{"formula": "Mg3Co2O7", "sg": "Cmc2_1", "xc": "r2SCAN+U and HSE06", "stiffness coefficient c44 [GPa]": 108, "stiffness coefficient c55 [GPa]": 96.8, "stiffness coefficient c66 [GPa]": 100}
{"formula": "MgPd7", "sg": "Fm-3m", "xc": "r²SCAN", "stiffness coefficient c11 [GPa]": 200, "stiffness coefficient c12 [GPa]": 147, "stiffness coefficient c44 [GPa]": 74.0}
{"formula": "Mg3Rh2Zn4", "sg": "C2/m", "xc": "r²SCAN", "stiffness coefficient c44 [GPa]": 80.8, "stiffness coefficient c55 [GPa]": 39.5, "stiffness coefficient c66 [GPa]": 69.2, "stiffness coefficient c15 [GPa]": 24.4, "stiffness coefficient c25 [GPa]": 5.8, "stiffness coefficient c35 [GPa]": -23.3}
{"formula": "NaSm3GeS7", "sg": "P6_3", "xc": "r²SCAN", "stiffness coefficient c11 [GPa]": 117, "stiffness coefficient c12 [GPa]": 37.9, "stiffness coefficient c13 [GPa]": 54.3, "stiffness coefficient c33 [GPa]": 86.9, "stiffness coefficient c44 [GPa]": 44.4}